First-principles data

When C6 Nb1 Si4 W1 (space group #156) is calculated with SevenNet-0 (machine-learned potential), the formation energy is -0.06 eV per atom. We ran r²SCAN+rVV10 on the 121Sb Mössbauer spectrum of Au1 Eu1 Sb1 (space group #194) and found that its isomer shift against InSb (Sb) is 1.53 mm/s, its quadrupole coupling (Sb) is 10.20 mm/s, its field gradient Vzz (Sb) is -23.3 ×10²¹ V/m² and its field gradient's asymmetry (Sb) is 0.00. We ran r2SCAN on Mn1 Mo2 Ti1 (space group #216) (same cell size and shape as WMo2Mn) and found that its mean distance to the nearest neighbour is 2.658 Å and its mean distance from the Ti site to its 8 nearest neighbours is 2.658 Å. When Ag3 Au1 Pd2 (space group #164) is calculated with r2SCAN, the mean interband ε2 from 800 to 2500 nm is 26. We ran r2SCAN on Al1 Ni4 Ti3 (space group #123) and found that its electrons per atom (filled shells, Ti 3d) is 2.9, its band centre from the Fermi level (filled shells, Ti 3d) is -2.49 eV, its electrons per atom (filled shells, Ni 3d) is 8.8, its band centre from the Fermi level (filled shells, Ni 3d) is -2.52 eV, its electrons per atom (filled shells, Al 3p) is 2.7 and its band centre from the Fermi level (filled shells, Al 3p) is -3.66 eV. When Pb4 S3 Se2 Sn1 (space group #44) ((100) biaxial strain, ε = -3%) is calculated with HSE12s+SOC, the volume is 26.2 Å³ per atom. We ran r²SCAN+rVV10 on Ba1 Cd1 P2 Yb1 (space group #36) and found that its calculated band gap with spin-orbit coupling is 0.00 eV. When Ti4MoCu3 (space group P4/mmm) (-2.4% uniaxial strain along [100]) is calculated with LDA, the density of states within about 0.2 eV of the Fermi level is 1.175 states/eV per atom, the spin polarisation near the Fermi level is 0.73 % and the largest spin moment on one atom is 0.577 μB. When the B1 Ir2 Zn2 (010) surface (space group #63) (terminated by 2 Zn, with Zn beneath) is calculated with r2SCAN, the outer atoms move out from slab middle (Zn) is -0.16 Å. We ran r²SCAN+rVV10 with HSE06 band edges on PdCu3 (100) [Pm-3m] on top of ZrS2 (0001) [P-3m1] (remark: this method failed a lab check: a barrier's change between two metals on one substrate) and found that its electron barrier is 0.23 eV and its hole barrier is 1.44 eV. When the Dy/Ga2AsP (001) interface is calculated with r²SCAN with HSE06 band edges (remark: this method failed a lab check: a barrier's change between two contacts on one III–V crystal; this method failed a lab check: a barrier's change between two nitrides or other such compounds on Si or Ge; 4f levels left out), the electron barrier is 0.811 eV and the hole barrier is 0.996 eV. We ran r²SCAN+U on Ge1 In1 O6 W1 (space group #102) (for T = 300 K) and found that its frequency below which heat is carried (50%) is 76 cm-1 and its frequency below which heat is carried (90%) is 188 cm-1. When Mg2 Sn1 Y1 (space group #123) is calculated with r2SCAN, the mean Bader charge (Y) is 1.27 e, the mean Bader charge (Mg) is 0.68 e and the mean Bader charge (Sn) is -2.62 e. We ran r2SCAN on Ga2 Ni1 Rh1 Sr1 (space group #119) and found that its absorption of a small sphere in water (400 to 700 nm) is 22 μm²/μm³ and its absorption of a small sphere in water (700 to 1350 nm) is 6.2 μm²/μm³. When C1 Ga1 La2 Y1 (space group #123) is calculated with r2SCAN, the states at the Fermi level per eV per atom of its element (La 5d) is 0.36, the states at the Fermi level per eV per atom of its element (La 4f) is 0.055, the states at the Fermi level per eV per atom of its element (Y 4d) is 0.38, the states at the Fermi level per eV per atom of its element (Ga 4s) is 0.007, the states at the Fermi level per eV per atom of its element (Ga 4p) is 0.46 and the states at the Fermi level per eV per atom of its element (C 2p) is 0.33. We ran HSE06 + SOC on Al1 Hf2 Ni2 Sb1 (space group #122) and found that its undoped conductivity over relaxation time (a, 300 K) is 2.9e-05 ×10¹⁸ per Ω m s, its undoped conductivity over relaxation time (a, 600 K) is 0.034 ×10¹⁸ per Ω m s, its undoped conductivity over relaxation time (a, 900 K) is 0.48 ×10¹⁸ per Ω m s, its undoped conductivity over relaxation time (c, 300 K) is 1.6e-05 ×10¹⁸ per Ω m s, its undoped conductivity over relaxation time (c, 600 K) is 0.025 ×10¹⁸ per Ω m s and its undoped conductivity over relaxation time (c, 900 K) is 0.38 ×10¹⁸ per Ω m s. We ran r2SCAN on Mn24 Ti5 (space group #217) and found that its states at the Fermi level per eV per atom of its element (Ti 3d) is 0.73 and its states at the Fermi level per eV per atom of its element (Mn 3d) is 0.51. We ran r2SCAN on Ag1 Au1 Ba1 Ge2 (space group #119) and found that its calculated band gap is 0.00 eV. We ran HSE06 on Al2 Cu3 Hf4 Ir2 Sn3 Ta1 (space group #5) and found that its calculated least direct gap is 0.72 eV and its calculated band gap with spin-orbit coupling is 0.52 eV. We ran r²SCAN shifted to the HSE06 gap on O3 Rh1 Y1 (space group #15) and found that its refractive index at long wavelengths is 2.60, its electronic permittivity is 6.77, its refractive index at 589 nm is 2.86, its birefringence at long wavelengths is 0.066, its birefringence at 589 nm is 0.088 and its onset of direct absorption at 1 per μm is 2.67 eV. When Bi substituting for Se (next to 3 Zr) in HfZrS2Se2 (space group P2/m) (1 in 8) is calculated with r²SCAN+D3(BJ) (remark: doubtful), the net spin moment of the cell is 0.111 μB and the largest spin moment on one atom is 0.043 μB. When KNO2 (space group P21/c) is calculated with r2SCAN, the bulk modulus is 14 GPa. We ran r²SCAN+rVV10 on CeMo2O8 (space group P-3m1) and found that its nearest neighbours (Mo–O) is 1.70 Å and its nearest neighbours (Ce–O) is 2.24 Å. We ran PET-OMat-S (machine-learned potential) on Mn3 Ti1 V2 (space group #123) and found that its bulk modulus is 199 GPa.